Calculated properties

1. Zr₄RhCu in Cmmm: HSE03+SOC unit cell volume (Z = 2) 231.3 Å³
2. Hg₅SSe₄ in I4̄m2: SOGGA unit cell volume (20 atoms) 558.5 Å³
3. Sc₂In₂AlN₅ in I4mm: PET-OMat-S (machine-learned potential) unit cell volume 233.6 Å³, number of atoms in the cell 20, volume per atom 11.68 Å³
4. YRh₂NiB in P4/mmm: r²SCAN+rVV10 unit cell volume 68.77 Å³, number of formula units Z 1
5. CaLa₃Zn₄ in P4/mmm: r²SCAN unit cell volume (Z = 1) 208.3 Å³
6. Rb3GdV2O8 in P-3m1: r²SCAN unit cell volume (Z = 1) 248.4 Å³
7. In2GaN3 in Pm: SOGGA11 unit cell volume 170.0 Å³, number of formula units Z 2, volume per atom 14.17 Å³
8. Y₆Bi₃As₂Te in C2/m: r²SCAN+rVV10 unit cell volume 682.1 Å³, number of atoms in the cell 24
9. Bi₆IrO₁₂ in R3̄: HSE unit cell volume (hexagonal axes) 804.8 Å³, number of formula units Z 3, volume per atom 14.12 Å³
10. rock-salt rubidium bromide in Fm3̄m: GGA-PBEsol unit cell volume (Z = 4) 321.2 Å³, volume per atom 40.15 Å³
11. Ag4InBi in F-43m: GGA-PBEsol unit cell volume 483.0 Å³, number of atoms in the cell 24
12. CsCl-type cesium fluoride in Pm3̄m: r²SCAN unit cell volume (Z = 1) 48.00 Å³
13. In₂GaAlS₆ in P6̄m2: GGA-PBEsol unit cell volume 206.5 Å³, number of atoms in the cell 10, volume per atom 20.65 Å³
14. CsSeO₄ in I4₁/amd: r²SCAN unit cell volume 482.8 Å³, number of formula units Z 4
15. CdZn4Se4Te in R3m: MACE-MPA-0+D3(BJ) (machine-learned potential) unit cell volume (hexagonal axes, 30 atoms) 747.5 Å³
16. MoNi₅ in Cmmm: SevenNet-0 (machine-learned potential) unit cell volume (12 atoms) 138.5 Å³
17. Sr₂Cd in I4/mmm: r²SCAN unit cell volume 242.3 Å³, number of atoms in the cell 6, volume per atom 40.39 Å³
18. body-centered cubic niobium: GGA-PBE unit cell volume (2 atoms) 36.23 Å³, volume per atom 18.12 Å³
19. HfPt₂ in I4/mmm: r²SCAN unit cell volume 103.0 Å³, number of formula units Z 2, volume per atom 17.17 Å³
20. K₂TaNbO₆ in Fm3̄m: revTPSS unit cell volume 516.5 Å³, number of formula units Z 4
21. LiRuO₃ in R3c: HSE unit cell volume (hexagonal axes) 286.5 Å³, number of formula units Z 6
22. InGaSb2 in Cmmm: GGA-PBEsol unit cell volume 389.2 Å³, number of formula units Z 4
23. ilmenite nickel titanate: rigid-ion Morse (force field) unit cell volume (hexagonal axes) 311.8 Å³, number of formula units Z 6
24. Ti₃Ir₂Ga₃ in P6̄2m: HSE unit cell volume (Z = 1) 125.3 Å³, volume per atom 15.66 Å³